DFT results

CeCu5Sn (space group Pnma) was studied in r2SCAN, where its density of states at the Fermi level with spin-orbit coupling equals 0.42 per eV per atom.